BaO3 [#41], neutral O vacancy (VO), under O-rich growth conditions, 4a site at x = 0, y = 0, z = 0.47 by DFT-r2SCAN => change in total magnetic moment 0.0 μ_B